Calculated properties

Q: What does r2SCAN+rVV10 give for CuPtSbS3 [P212121]?
A: The conventional cell volume (Z = 4) is 463.9 Å³.

Q: What does PET-MAD-S 1.6 (machine-learned potential) give for Sr2AgMg [P2_1/m, #11]?
A: The unit cell volume is 281.4 Å³ and the number of formula units Z is 2.

Task: estimate the PBEsol result for TiTaCo2AlNi3 [Pmm2].
Answer: unit-cell volume (8 atoms) 96.67 Å³ and volume per atom 12.08 Å³

Task: estimate the r2SCAN+rVV10 result for SrPb4Te5 [I4/mmm, #139].
Answer: cell volume (20 atoms) 696.6 Å³

Task: estimate the r2SCAN+rVV10 result for NiHfS2 [P3m1, #156].
Answer: cell volume 66.16 Å³, number of formula units Z 1 and volume per atom 16.54 Å³

Task: estimate the PBEsol result for Hf8NiGe3 [P422, #89].
Answer: volume of the conventional unit cell (12 atoms) 221.2 Å³

Task: estimate the PET-OMAD-S (machine-learned potential) result for ordered Ba0.5Sr0.5Te [P4/mmm, #123].
Answer: unit-cell volume (4 atoms) 156.8 Å³

Q: What does WC give for NaNbO3 [R3c]?
A: The volume of the unit cell (hexagonal axes) is 357.9 Å³ and the number of formula units Z is 6.

Task: estimate the PBEsol result for niobium digermanide [I4/mmm, #139].
Answer: unit cell volume 95.76 Å³ and number of atoms in the cell 6

Task: estimate the r2SCAN result for ordered Ca4NBiTe0.5Se0.5 [Amm2, #38].
Answer: unit cell volume (28 atoms) 725.2 Å³

Task: estimate the r2SCAN+rVV10 result for SrFeC [P4/nmm].
Answer: unit cell volume (Z = 2) 108.6 Å³

Task: estimate the PET-MAD-S 1.6 (machine-learned potential) result for calcite-type gallium borate.
Answer: unit cell volume (hexagonal axes) 257.7 Å³ and number of atoms in the cell 30

Task: estimate the SevenNet-0 (machine-learned potential) result for Mn2PdNi6 [C2/m].
Answer: cell volume V (18 atoms) 212.2 Å³

Q: What does r2SCANh give for K3NaSn3Se8 [P4/nbm]?
A: The volume of the conventional unit cell (Z = 2) is 933.0 Å³ and the volume per atom is 31.10 Å³.

Task: estimate the PET-OMAD-S+D3(BJ) (machine-learned potential) result for Ga6TeS2Se3 [P321, #150].
Answer: unit cell volume (Z = 2) 550.3 Å³

Task: estimate the r2SCAN result for ordered Ga0.5Al0.5As [Pmn2_1, #31].
Answer: volume of the conventional unit cell 182.6 Å³ and number of atoms in the cell 8

Task: estimate the r2SCAN result for LuPd3 [Pm-3m, #221].
Answer: cell volume V (4 atoms) 66.74 Å³ and volume per atom 16.68 Å³

Q: What does r2SCAN give for LaCu2Si2 [I4/mmm, #139]?
A: The unit cell volume (Z = 2) is 170.4 Å³.

Task: estimate the PET-OMat-S (machine-learned potential) result for ZrVZn [Imma].
Answer: unit cell volume (Z = 4) 202.5 Å³

Task: estimate the vdW-DF3-opt1 result for GaB3Sb3As [Pmm2].
Answer: cell volume 153.3 Å³, number of formula units Z 1 and volume per atom 19.17 Å³

Task: estimate the r2SCAN result for Nb2CuC [P63/mmc].
Answer: unit-cell volume (8 atoms) 111.8 Å³

Task: estimate the LDA result for InN [F-43m].
Answer: unit cell volume 122.3 Å³, number of atoms in the cell 8 and volume per atom 15.29 Å³

Task: estimate the r2SCAN result for Sc2BiSb [R-3m].
Answer: unit cell volume (hexagonal axes, Z = 3) 315.4 Å³

Task: estimate the r2SCAN result for CsIBr2 [P63/mmc].
Answer: unit cell volume 494.6 Å³, number of atoms in the cell 8 and volume per atom 61.82 Å³

Task: estimate the PET-OMat-S (machine-learned potential) result for MgPbSSe [R3m].
Answer: conventional cell volume (hexagonal axes, 12 atoms) 285.9 Å³

Task: estimate the LDA result for LiRbK2OI2 [I4mm].
Answer: unit cell volume (Z = 2) 423.6 Å³ and volume per atom 30.26 Å³

Q: What does r2SCAN give for TaMoS [P4/nmm, #129]?
A: The volume of the unit cell is 105.5 Å³, the number of atoms in the cell is 6 and the volume per atom is 17.58 Å³.

Task: estimate the PET-OMat-S (machine-learned potential) result for HfNb5N6 [P-6m2, #187].
Answer: unit-cell volume 132.5 Å³, number of atoms in the cell 12 and volume per atom 11.04 Å³

Q: What does r2SCAN give for Hf5Pd3 [P4/mmm, #123]?
A: The volume of the conventional unit cell is 151.8 Å³ and the number of atoms in the cell is 8.

Q: What does PET-OMat-S (machine-learned potential) give for CaFe2HfO6 [R32, #155]?
A: The unit-cell volume (hexagonal axes, Z = 3) is 342.5 Å³.

Q: What does r2SCAN+rVV10 give for C8H11NO7 [P-1, #2]?
A: The unit-cell volume is 443.3 Å³ and the number of atoms in the cell is 54.

Q: What does HSE06 give for Sr2GaSbO6 [R-3]?
A: The unit cell volume (hexagonal axes) is 364.8 Å³, the number of formula units Z is 3 and the volume per atom is 12.16 Å³.